First-principles data

Task: estimate the r2SCANh result for Pr3Ga3Ge2O10S3 (P-62c).
Answer: unit cell volume 651.8 Å³ and number of atoms in the cell 42

Q: What does DFT-r2SCAN give for Cs3SrBiZrTe3 (P21)?
A: The conventional cell volume is 872.6 Å³ and the number of formula units Z is 2.

Q: What does DFT-PBE give for AsBi₂Ca₄ (I4/mcm)?
A: The cell volume is 868.3 Å³ and the number of atoms in the cell is 28.

Q: What does r2SCAN+U give for thorutite (O₆ThTi₂)?
A: The cell volume is 232.9 Å³ and the number of atoms in the cell is 18.